* Hg2Cd2Se3Te (P-4m2): MS1 energy of formation -0.4 eV/atom
* Al2MoO6 (aluminum molybdenum oxide) (P42/mnm): DFT (r2SCAN) hole mass (in the ab plane) 1.5 m_e, hole mass (along c) 2.3 m_e
* NiCrTe4 (nickel chromium telluride) (C2/m): r2SCAN+rVV10 quadrupole coupling size (Cr) 4.53 MHz, highest NQR line (Cr) 2.29 MHz
* Na2PbVCl6 (sodium lead vanadium chloride) (R3): r2SCAN+U+rVV10 sizes of spin moments (with spin-orbit coupling, V) 2.51 μB, net spin moment (with spin-orbit coupling) 3.00 μB per formula unit
* CoAl(110)/LaScO3(100) stack: r2SCAN+rVV10 (remark: this method failed a lab check: a work of adhesion's change between two substrates) work of separation 1.48 J/m², work of adhesion (at most twice the metal's surface energy) 1.48 J/m², contact angle 117 degrees
* Sr3Ag2Au intermetallic (Cmmm): DFT (r2SCAN) states at Fermi level with spin-orbit coupling 0.73 per eV per atom
* ScNbO4 (Cmmm): SevenNet-l3i5 (machine-learned potential) shear modulus (Hill average) 81.14 GPa, Young's modulus (Hill average) 212.5 GPa, Poisson's ratio (Hill average) 0.309, longitudinal speed of sound in a polycrystal 8.047 km/s, transverse speed of sound in a polycrystal 4.229 km/s, elastic Debye temperature 609.7 K
* BaPd5Ga2 intermetallic (Immm): DFT (r2SCAN) quadrupole coupling size (Ga) 18.3 MHz, highest NQR line (Ga) 10.1 MHz
* Ba3MnTa2O9 (barium manganese tantalum oxide) (P-3m1): r2SCAN with independent particles and HSE06's gap, where absorption reaches 1 per μm (remark: by direct transitions alone, 1.20 eV above the indirect gap) photon energy at which absorption reaches 1 per μm 4.65 eV
* HfAuZn intermetallic (P63/mmc): DFT (r2SCAN) permittivity at 633 nm (ε1) 2.6, permittivity at 633 nm (ε2) 18
* Bi2O3 (P21/c), F on O's site, site 4e at 0.22 0.56 0.57, in the growth that favours it most: r2SCAN with HSE06 band edges (remark: further charges may be stable) formation energy with Fermi level at valence band top (charge +1) -1.69 eV
* FeNiAl2 intermetallic (P4/mmm), (001) slab, half a layer of Al termination above FeNi: DFT (r2SCAN) work function 4.1 eV